LaO7Si2Y (C2) by PET-MAD, quasi-harmonic to first order, at constant pressure (on a structure that the potential relaxed and DFT didn't) -> heat capacity at constant pressure at 300 K by a learned potential 195 J/(mol K)
Li3PdAg2 (P-3m1) by a learned potential, quasi-harmonic to first order, at constant pressure, on a structure that the potential relaxed and DFT didn't -> heat capacity at constant pressure at 300 K by a learned potential 139.8 J/(mol K)